Task: estimate the r2SCAN result for AlNbO$_{4}$ (Pnc2, #30) (+1.6% uniaxial deformation along [100]).
Answer: minimum optical phonon frequency ω$_{min}$ at the Γ point (imaginary modes negative) 149.1 cm^-1

Task: estimate the PBEsol result for ZrAgGa$_{5}$ (P4/mmm, #123).
Answer: minimum optical phonon frequency ω$_{min}$ at the Γ point (imaginary modes negative) 44.09 cm^-1

Task: estimate the HSE12s result for NbRuSi$_{2}$ (P4/nmm, #129).
Answer: minimum optical phonon frequency ω$_{min}$ at the Γ point (imaginary modes negative) 123.3 cm^-1

Q: What does PET-MAD-S 1.6 (machine-learned potential) give for W$_{2}$MoPd (P4/mmm, #123)?
A: The minimum optical phonon frequency ω$_{min}$ at the Γ point (imaginary modes negative) is 121.2 cm^-1.

Q: What does r2SCAN give for CaYSeS (R3m, #160) (+1.2% shear deformation between [0001] and [1$\bar{1}$00])?
A: The minimum optical phonon frequency ω$_{min}$ at the Γ point (imaginary modes negative) is 152.2 cm^-1.

Q: What does r2SCAN give for RuRh$_{2}$Ag (P3m1, #156) (at the lattice parameters of RuCo$_{2}$Ag)?
A: The minimum optical phonon frequency ω$_{min}$ at the Γ point (imaginary modes negative) is 83.46 cm^-1.

Task: estimate the rVV10 result for SeOF$_{2}$ (P1, #1).
Answer: minimum optical phonon frequency ω$_{min}$ at the Γ point (imaginary modes negative) 100.9 cm^-1

Task: estimate the PBEsol result for Co$_{4}$AlIn$_{2}$Ge (Pmmm, #47).
Answer: minimum optical phonon frequency ω$_{min}$ at the Γ point (imaginary modes negative) 68.45 cm^-1

Q: What does PET-OMat-S+D3(BJ) (machine-learned potential) give for Cu$_{2}$HgGeS$_{2}$Se$_{2}$ (C2, #5)?
A: The minimum optical phonon frequency ω$_{min}$ at the Γ point (imaginary modes negative) is 32.28 cm^-1.

Task: estimate the r2SCAN result for Rh10SnPb (C2/m) (-1% uniaxial strain along [100]).
Answer: minimum optical phonon frequency ω$_{min}$ at the Γ point (imaginary modes negative) 70.82 cm^-1

Task: estimate the PBEsol result for Mg$_{2}$SiTe$_{4}$ (I$\bar{4}$2m, #121).
Answer: minimum optical phonon frequency ω$_{min}$ at the Γ point (imaginary modes negative) 42.89 cm^-1, relative permittivity ε$_{r}$ (electronic contribution, averaged over directions) 6.765, long-wavelength index of refraction (isotropic average) 2.601 and refractive index difference n$_{e}$ − n$_{o}$ -0.017

Task: estimate the HSE06 result for Zr2PdSb3 (P-4m2) (+3% biaxial strain in the (001) plane).
Answer: minimum optical phonon frequency ω$_{min}$ at the Γ point (imaginary modes negative) 46.53 cm^-1